crystal, space group, functional, remark, result
HfCo3P2, #191, DFT-PBE, -, unit-cell volume (Z = 1) 74.01 Å³
Ta5Cr, #123, r2SCAN+rVV10, -, cell volume (Z = 1) 100.8 Å³
Ag2ZnBr4, #82, r2SCANh, -, unit cell volume 412.7 Å³; number of formula units Z 2
Sn3GeSi6, R3m, GFN1-xTB (tight binding), -, cell volume (hexagonal axes) 745.0 Å³; number of formula units Z 3
TiTaO4, #14, DFT-r2SCAN, -, unit-cell volume (Z = 4) 269.3 Å³
Ti2IrNiSi4, #6, PET-OMat-S (machine-learned potential), -, unit cell volume 111.9 Å³; number of formula units Z 1
HfZr3Ga4, Cm, DFT-PBEsol, -, volume of the unit cell 297.6 Å³; number of atoms in the cell 16
SnSSe, P21/m, PET-OMAD-S+D3(BJ) (machine-learned potential), doubtful: it relaxed to a cell whose proportions differ from the given one's by over 8%, volume of the conventional unit cell (6 atoms) 134.0 Å³
Ti5TeS3, #8, DFT-PBEsol, -, volume of the unit cell 303.5 Å³; number of formula units Z 2
Co2GeP, #14, DFT-r2SCAN, -, unit cell volume (Z = 4) 191.0 Å³; volume per atom 11.94 Å³
MgCdZn2Se4, Cm, DFT (LDA), -, volume of the conventional unit cell 386.9 Å³; number of formula units Z 2
Hf4Zr3Ti3Cu2, #166, PET-OMAD-S (machine-learned potential), -, cell volume V (hexagonal axes) 681.5 Å³; number of formula units Z 3; volume per atom 18.93 Å³
Sc2InGa2N5, #2, DFT-r2SCAN, -, cell volume (20 atoms) 219.8 Å³
Fe2NiSn3, #65, BEEF-vdW, -, cell volume 216.7 Å³; number of formula units Z 2
BeZnSi2As4, #82, DFT-HSE06, -, unit cell volume (Z = 2) 323.5 Å³
Hf2Ag, #65, PET-OMat-S (machine-learned potential), -, unit cell volume (12 atoms) 244.2 Å³
Zn5TeSe4, #160, DFT-r2SCAN, -, volume of the conventional unit cell (hexagonal axes) 715.8 Å³; number of formula units Z 3
AuPdCuSn, #119, HSEsol, -, unit-cell volume (8 atoms) 126.9 Å³; volume per atom 15.86 Å³
Pd4Se7S, #156, r2SCAN+D3(BJ), -, conventional cell volume 233.4 Å³; number of formula units Z 1; volume per atom 19.45 Å³
CuSn3O4, #25, r2SCAN+rVV10, -, unit cell volume 134.3 Å³; number of formula units Z 1
La2InSn2, #127, DFT-r2SCAN, -, volume of the unit cell (10 atoms) 305.3 Å³
La2CoIr5Rh4, #71, DFT-PBEsol, -, unit-cell volume (24 atoms) 403.8 Å³
Nb2Co, #140, SG4, -, unit cell volume 180.8 Å³; number of formula units Z 4
Na2MgBr4, Cmmm, DFT-r2SCAN, -, volume of the conventional unit cell 400.1 Å³; number of atoms in the cell 14; volume per atom 28.58 Å³